Computed values

| Compound | Symmetry | System | Theory | Remark | Result |
|---|---|---|---|---|---|
| MgPSeS<sub>2</sub> | C2/m, No. 12 | H interstitial, in the growth that favours it most | r2SCAN+rVV10 with HSE06 band edges | - | formation energy (charge +1, Fermi level at VBM) 0.09 eV; formation energy (charge 0, Fermi level at VBM) 2.18 eV; formation energy (charge -1, Fermi level at VBM) 3.74 eV |
| Mg4TeSe2S | P-4m2 | F on S's site, in the growth that favours it most | r2SCAN+rVV10 with HSE06 band edges | - | formation energy (charge +1, Fermi level at VBM) -0.37 eV |
| RbTmO2 | R-3m | interstitial Tm, in the growth that favours it most | r2SCAN with HSE06 band edges | further charges may be stable | formation energy (charge +1, Fermi level at VBM) 4.94 eV |
| ordered Mg<sub>0.5</sub>Zn<sub>0.5</sub>S | P-4m2, No. 115 | Li on the Zn site, in the growth that favours it most | r2SCAN with HSE06 band edges | further charges may be stable | formation energy (charge +1, Fermi level at VBM) 1.39 eV; formation energy (charge 0, Fermi level at VBM) 1.15 eV; formation energy (charge -1, Fermi level at VBM) 1.98 eV |
| CdSnSbP | Cc, No. 9 | C on the P site, in the growth that favours it most | r2SCAN+rVV10 with HSE06 band edges | - | formation energy (charge 0, Fermi level at VBM) 2.98 eV; formation energy (charge -1, Fermi level at VBM) 2.99 eV |
| BaLa<sub>2</sub>PdO<sub>5</sub> | P4/mbm, No. 127 | N on the O site, site 8k at 0.36 0.86 0.24, in the growth that favours it most | r2SCAN with HSE06 band edges | - | formation energy (charge 0, Fermi level at VBM) 3.37 eV; formation energy (charge -1, Fermi level at VBM) 5.21 eV |
| Rb<sub>2</sub>SeI<sub>2</sub>Cl<sub>4</sub> | I4/m, No. 87 | S on the Cl site, in equilibrium with the phases into which the crystal would decompose | r2SCAN+rVV10 with HSE06 band edges | - | formation energy (charge +1, Fermi level at VBM) 0.42 eV; formation energy (charge 0, Fermi level at VBM) 0.82 eV; formation energy (charge -1, Fermi level at VBM) 2.02 eV |
| BaAl<sub>2</sub>(P<sub>2</sub>O<sub>7</sub>)<sub>2</sub> | P-1, No. 2 | H interstitial, in the growth that favours it most | r2SCAN with HSE06 band edges | - | formation energy (charge +1, Fermi level at VBM) -2.02 eV; formation energy (charge -1, Fermi level at VBM) 6.46 eV; formation energy (charge -2, Fermi level at VBM) 14.62 eV |
| TlNdS<sub>2</sub> | R-3m, No. 166 | Mg on the Nd site, in the growth that favours it most | r2SCAN+rVV10 with HSE06 band edges | - | formation energy (charge +1, Fermi level at VBM) 1.64 eV; formation energy (charge 0, Fermi level at VBM) 1.03 eV; formation energy (charge -1, Fermi level at VBM) 1.04 eV |
| Zn3TeSe2 | Cc | N on Te's site, in the growth that favours it most | r2SCAN+rVV10 with HSE06 band edges | - | formation energy (charge 0, Fermi level at VBM) 2.75 eV; formation energy (charge -1, Fermi level at VBM) 2.80 eV |
| CdInSbTe | R3m, No. 160 | Sb antisite on the Te site, in the growth that favours it most | r2SCAN+rVV10 with HSE06 band edges | - | formation energy (charge 0, Fermi level at VBM) 0.62 eV; formation energy (charge -1, Fermi level at VBM) 0.66 eV |
| monoclinic sodium metathioantimonite | C2/c, No. 15 | Sb interstitial, in the growth that favours it most | r2SCAN with HSE06 band edges | further charges may be stable | formation energy (charge +2, Fermi level at VBM) 1.76 eV; formation energy (charge +1, Fermi level at VBM) 1.85 eV; formation energy (charge 0, Fermi level at VBM) 2.31 eV; formation energy (charge -1, Fermi level at VBM) 3.01 eV |
| Li<sub>2</sub>Mg<sub>2</sub>(SO<sub>4</sub>)<sub>3</sub> | Pbcn, No. 60 | Cl on the O site, site 8d at 0.06 0.45 0.64, in the growth that favours it most | r2SCAN with HSE06 band edges | - | formation energy (charge +1, Fermi level at VBM) -0.79 eV; formation energy (charge 0, Fermi level at VBM) 2.02 eV; formation energy (charge -1, Fermi level at VBM) 5.96 eV |
| SrCaMgSbAs | Cmc2<sub>1</sub>, No. 36 | C on the As site, in the growth that favours it most | r2SCAN+rVV10 with HSE06 band edges | - | formation energy (charge 0, Fermi level at VBM) 2.58 eV; formation energy (charge -1, Fermi level at VBM) 3.10 eV |
| CsTa3O12Se2 | No. 164 | C_O center, 6i site at (0.49, 0.51, 0.82), under the growth conditions most favorable for the defect | r2SCAN with HSE06 band edges | further charges may be stable | formation energy (charge +4, Fermi level at VBM) -7.22 eV; formation energy (charge +3, Fermi level at VBM) -4.20 eV; formation energy (charge +2, Fermi level at VBM) -2.11 eV; formation energy (charge -1, Fermi level at VBM) 8.53 eV; formation energy (charge -2, Fermi level at VBM) 10.95 eV |
| C<sub>20</sub>H<sub>44</sub>Li<sub>2</sub>N<sub>4</sub> | P-1, No. 2 | O on the N site, site 2i at 0.11 0.59 0.21, in equilibrium with the phases into which the crystal would decompose | r2SCAN+rVV10 with HSE06 band edges | - | formation energy (charge +1, Fermi level at VBM) 0.25 eV; formation energy (charge 0, Fermi level at VBM) 1.62 eV; formation energy (charge -1, Fermi level at VBM) 4.38 eV |